Compound  Space group  System  Functional  Remark  Result
Mn2O3  R-3  -  r²SCAN+U  -  electron effective mass in the ab plane 1.8 mₑ; electron m* (∥ c) 1.5 mₑ
Ir$_{3}$Te$_{4}$Se$_{2}$  C2/m  -  DFT-r2SCAN  -  absorptive part of the interband relative permittivity at 0.5 eV 13; absorptive part of the interband relative permittivity at 0.75 eV 16; absorptive part of the interband relative permittivity at 1 eV 18; absorptive part of the interband relative permittivity at 1.25 eV 15; absorptive part of the interband relative permittivity at 1.5 eV 12; absorptive part of the interband relative permittivity at 2 eV 14
ilmenite-type ZnTiO$_{3}$  -  Al$_{\mathrm{Zn}}$  DFT-HSE06  further charges may be stable  E(+1/0) - E$_{VBM}$ 4.08 eV; E$_{CBM}$ - E(+1/0) 0.80 eV
AlAsO$_{4}$  P3$_{1}$21  CB electrons  r²SCAN with spin–orbit coupling  -  (PF/τ)_max (300 K) 2.9 ×10¹⁰ W/(m K² s); (PF/τ)_max (600 K) 8.1 ×10¹⁰ W/(m K² s); (PF/τ)_max (900 K) 14 ×10¹⁰ W/(m K² s)